Simulation summary

Compound, Space group, System, Functional, Remark, Result, experiment
"Sr in 400 nm of Ga18In18N36, doped to 1e17 cm⁻³", -, -, VASP (PBE), -, defect level above the VBM 0.4292 eV; open-circuit potential 1.39 V; PV efficiency 18.3 %, -
BaLaAgCl6, P3, -, "r²SCAN, of the electrons alone", -, double refraction 0.022; RI 1.901, -
Mg3Pt4Zn, P4/mmm, -, r2SCAN, -, mass per unit volume 12.61 g/cm³; atomization energy per atom 4.51 eV atom⁻¹; density of states at the Fermi level 0.204 per eV per atom, -
TiRhP, Pnma, -, PBEsol, -, ΔHf -1.3 eV atom⁻¹, -
triclinic RbGeTaS5, P-1, -, r²SCAN+rVV10, -, magnetic moment 0.0 μ_B/atom, -
orthorhombic K2PtP2, Cmcm, -, PBE, -, mass per unit volume 4.08 g/cm³; atomization energy per atom 3.40 eV atom⁻¹, -
Rb2Pb2Se3, C2/c, -, HSE06, -, calculated min. direct gap 2.00 eV, -
tetragonal WRuRhAl, P4mm, -, r2SCAN, -, ΔHf -0.5 eV atom⁻¹, -
Zr2AsS2, R-3m, -, r²SCAN+rVV10, -, magnetic moment 0.0 μ_B/atom, -
trigonal RaGaSiH, P3m1, -, r2SCAN, -, magnetic moment 0.0 μ_B/atom, -
HfSTe, -, "nanosheet, bilayer, 180° twist, Te on top of Hf", optB86b-vdW, -, electronic density of states near the Fermi level (within about 0.2 eV) 0.221 states/eV per atom, -
rhombohedral HfNb4SnC4, R-3m, -, "PET-OMAD, quasi-harmonic to first order (on a structure that the potential relaxed and DFT didn't)", -, average linear thermal expansion coefficient at 300 K (machine-learning potential) 6.8 10⁻⁶/K; linear thermal expansion coefficient along the a axis at 300 K from a machine-learning potential 7.1 10⁻⁶/K; b-axis CTE at 300 K (ML potential) 7.1 10⁻⁶/K; axial thermal expansivity (1/c)(dc/dT) at 300 K from an ML potential 6.3 10⁻⁶/K, -
wurtzite beryllium oxide, -, -, r2SCAN, -, hole conductivity effective mass (directional harmonic mean) 1.042 m0, -
trigonal PbCu2SiS4, P3121, -, r2SCAN, -, mass per unit volume 5.11 g/cm³; ΔE vs. competing phases 16 meV per atom; atomization energy per atom 3.96 eV atom⁻¹, "PbCu2SiS4 (α, trigonal): density 5.0664 g/cm³ (calculated from X-ray cell)"
orthorhombic NaCa2As3, Cmcm, -, "r²SCAN+rVV10, for the best-conducting or the mean polarisation", above a zero of ε1 at 4.85 eV that is too damped to count, energy ħω_pl of the lowest plasma resonance (highest-conductivity or mean polarisation) 13.46 eV, -
half-Heusler titanium cobalt antimonide, -, -1.2% equibiaxial strain in (001), PBEsol, -, total energy per atom referenced to zero strain 5.077 meV per atom; mean biaxial stress (tension positive) -3.998 GPa, -